DFT results

Boltzmann equation in r2SCAN+U run on rhombohedral Ba3Ni2O6 in R-3c, temperature: 300 finished: mean fractional linewidth ⟨Γ/ω⟩ at T = 300 K from the r2SCAN+U phonon Boltzmann equation = 4.00 %, wave-like tunneling fraction of the lattice thermal conductivity at 300 K from the Boltzmann transport equation with r2SCAN+U = 11.00 %